Formula & Space group & Case & Functional & Result \\
\hline
Na$_{3}$AsS$_{3}$ & P2$_{1}$3 & sulfur monovacancy, in the growth that favours it most & r2SCAN with HSE06 band edges & defect formation energy with E$_{F}$ halfway between the VBM and CBM 1.34 eV \\
tetragonal scheelite LuNbO$_{4}$ & - & - & r²SCAN & energy spacing of the two uppermost valence bands 0.00 eV \\
NaErP$_{2}$S$_{6}$ & P-1 & - & r²SCAN & band center of the strongest IR absorption 604 cm^-1; intensity of the strongest IR band 966 km/mol; sum of IR intensities 2814 km/mol; maximum polar-mode LO frequency ω$_{LO}$ 639 cm^-1 \\
Er$_{3}$CuSiS$_{7}$ & P6$_{3}$ & - & r²SCAN & static dielectric constant 15.2 \\
Sc$_{3}$TaO$_{7}$ & C222$_{1}$ & - & r²SCAN & lowest ω$_{opt}$(Γ) (< 0 if imaginary) -59.36 cm^-1 \\
Ba8AgAu5 & I-4 & - & r²SCAN & shear modulus of elasticity 6.1 GPa; E 16.7 GPa; Poisson ratio (ν) 0.38; mass density 6.99 g cm⁻³; inverse volume compressibility 23.4 GPa; universal anisotropy 4.0 \\
Y$_{3}$CrGa$_{3}$Ge$_{2}$ & P-62m & - & r²SCAN & absolute value of eQV_zz/h at the germanium nucleus 50.7 MHz; highest Ge NQR frequency 8.45 MHz \\
K4Ac3CdO8 & C2/m & - & r²SCAN & total spin magnetization with SOC 0.73 μB per formula unit \\
MnCo$_{2}$In$_{3}$ & P4/mmm & - & HSE06 & near-Fermi-level density of states (DOS, window half-width ≈ 0.2 eV) 0.354 states/eV per atom; spin polarization near the Fermi level -16.97 %; largest local spin magnetic moment μ$_{spin}$ 4.471 μ_B \\
beta-SnS & Cmcm & hydrogen interstitial & the study of a defect (r2SCAN+rVV10, against HSE06's band edges) & E$_{f}$(defect) at E$_{F}$ = (E$_{V}$ + E$_{C}$)/2 for the most favorable chemical potentials 1.51 eV \\
Ba$_{2}$SrSc$_{2}$O$_{6}$ & I4/mmm & - & r²SCAN & conduction-band Fröhlich electron–phonon coupling constant 4.45; polaron binding energy for electrons 268 meV; α$_{h}$ 4.24; hole polaron binding energy 256 meV; average energy of the polar longitudinal-optic modes 58 meV \\
Zr$_{2}$Al$_{4}$C$_{5}$ & R-3m & - & r²SCAN & ħω_p,a 2.7 eV; plasma frequency ω$_{p}$ along c 1.1 eV \\